Simulation summary

r²SCAN+rVV10 run on orthorhombic AsCdPSr2 [#36] finished: electrons per atom (filled shells, Cd 4d) = 10, band centre from the valence band top (filled shells, Cd 4d) = -8.66 eV, electrons per atom (filled shells, As 4s) = 1.8, band centre from the valence band top (filled shells, As 4s) = -9.84 eV, electrons per atom (filled shells, As 4p) = 4.8, band centre from the valence band top (filled shells, As 4p) = -1.53 eV
DFT (r2SCAN) run on cubic C12La21Mn8Sn7 [#225] finished: electrons per atom (filled shells, Sn 5s) = 1.4, band centre from the Fermi level (filled shells, Sn 5s) = -6.72 eV, electrons per atom (filled shells, Sn 5p) = 3.2, band centre from the Fermi level (filled shells, Sn 5p) = -1.29 eV, electrons per atom (filled shells, C 2p) = 3.2, band centre from the Fermi level (filled shells, C 2p) = -3.03 eV
DFT (r2SCAN) run on monoclinic KO5PbV [#15] finished: electrons per atom (filled shells, K 3p) = 6.0, band centre from the valence band top (filled shells, K 3p) = -10.46 eV, electrons per atom (filled shells, Pb 6s) = 0.9, band centre from the valence band top (filled shells, Pb 6s) = -6.69 eV, electrons per atom (filled shells, Pb 6p) = 0.8, band centre from the valence band top (filled shells, Pb 6p) = -3.26 eV
r²SCAN+rVV10 run on orthorhombic BiCoLa3 [#65] finished: electrons per atom (filled shells, La 5d) = 2.3, band centre from the Fermi level (filled shells, La 5d) = -1.88 eV, electrons per atom (filled shells, La 4f) = 0.2, band centre from the Fermi level (filled shells, La 4f) = -1.37 eV, electrons per atom (filled shells, Co 3d) = 7.9, band centre from the Fermi level (filled shells, Co 3d) = -1.88 eV
DFT (r2SCAN) run on Cs3Ge9(NH3)2 [P21/c] finished: electrons per atom (filled shells, Cs 5p) = 6.0, band centre from the valence band top (filled shells, Cs 5p) = -9.21 eV, electrons per atom (filled shells, Ge 4s) = 1.6, band centre from the valence band top (filled shells, Ge 4s) = -7.07 eV, electrons per atom (filled shells, Ge 4p) = 2.6, band centre from the valence band top (filled shells, Ge 4p) = -2.25 eV
DFT (r2SCAN) run on orthorhombic Ag3F8Pt [#21] finished: electrons per atom (filled shells, Ag 4d) = 9.7, band centre from the Fermi level (filled shells, Ag 4d) = -1.91 eV, electrons per atom (filled shells, Pt 5d) = 7.4, band centre from the Fermi level (filled shells, Pt 5d) = -4.48 eV, electrons per atom (filled shells, F 2p) = 5.6, band centre from the Fermi level (filled shells, F 2p) = -4.60 eV
DFT (r2SCAN) run on tetragonal AsCu4Ge3La2 [#99] finished: electrons per atom (filled shells, As 4p) = 3.8, band centre from the Fermi level (filled shells, As 4p) = -4.09 eV
DFT (r2SCAN) run on hexagonal FeSb2Sc3Zr3 [#189] finished: electrons per atom (filled shells, Sc 3d) = 1.9, band centre from the Fermi level (filled shells, Sc 3d) = -1.49 eV, electrons per atom (filled shells, Zr 4d) = 3.2, band centre from the Fermi level (filled shells, Zr 4d) = -1.64 eV, electrons per atom (filled shells, Fe 3d) = 6.8, band centre from the Fermi level (filled shells, Fe 3d) = -2.48 eV
DFT (r2SCAN) run on hexagonal RhS6Ta3 [#182] finished: electrons per atom (filled shells, Rh 4d) = 8.0, band centre from the Fermi level (filled shells, Rh 4d) = -3.34 eV, electrons per atom (filled shells, Ta 5d) = 4.0, electrons per atom (filled shells, S 3p) = 4.4, band centre from the Fermi level (filled shells, S 3p) = -4.73 eV
DFT (r2SCAN) run on BaIr2Al9 [P6/mmm] finished: electrons per atom (filled shells, Ba 5p) = 5.9, band centre from the Fermi level (filled shells, Ba 5p) = -14.11 eV, electrons per atom (filled shells, Ir 5d) = 8.2, band centre from the Fermi level (filled shells, Ir 5d) = -4.10 eV, electrons per atom (filled shells, Al 3p) = 2.2, band centre from the Fermi level (filled shells, Al 3p) = -3.64 eV
r²SCAN+rVV10 run on La8Ir3AsTe4 [R-3m] finished: electrons per atom (filled shells, As 4s) = 1.5, band centre from the Fermi level (filled shells, As 4s) = -10.46 eV, electrons per atom (filled shells, As 4p) = 3.8, band centre from the Fermi level (filled shells, As 4p) = -2.47 eV, electrons per atom (filled shells, Te 5s) = 1.6, band centre from the Fermi level (filled shells, Te 5s) = -11.48 eV
DFT (r2SCAN) run on tetragonal CaIrSc [#129] finished: electrons per atom (filled shells, Sc 3d) = 1.8, band centre from the Fermi level (filled shells, Sc 3d) = -2.51 eV, electrons per atom (filled shells, Ir 5d) = 8.4, band centre from the Fermi level (filled shells, Ir 5d) = -2.61 eV